Simulation summary

- Bi2Te2Se0.467S0.533 (space group R-3m), random alloy: HSE06 computed bowing parameter b of the energy gap 0.10 eV
- AgInSe0.75Te1.25 (space group I-42d, No. 122), random-alloy phase: HSE06 computed bowing parameter b of the energy gap 0.39 eV